First-principles data

LiZr2Rh2CuSn2 [R3m], temperature: 300, mass of: Cu, mass: 6.9
functional: Boltzmann equation in PET-MAD, on a structure that the potential relaxed and DFT didn't, with Cu's mass set to 6.9
mean phonon thermal conductivity at 300 K from ML-potential Boltzmann transport with mass substitution on one element: 2.63 W/m-K
lattice thermal conductivity along the most conductive direction at 300 K from the Boltzmann transport equation (machine-learned potential, atomic mass of one element changed): 2.66 W/m-K
lowest directional κ_L at 300 K from the phonon Boltzmann transport equation using a machine-learning interatomic potential, with one element's mass modified: 2.57 W/m-K
lattice thermal conductivity anisotropy ratio κ_max/κ_min at 300 K (BTE, machine-learned potential, one element's mass changed): 1.04
directionally averaged lattice thermal conductivity of the isotopically pure crystal at 300 K from the Boltzmann transport equation using a machine-learned interatomic potential, with a modified mass for one element: 2.65 W/m-K
mean frequency-normalised phonon broadening at 300 K from Boltzmann transport using an ML force field with one element's atomic mass artificially changed: 2.75 %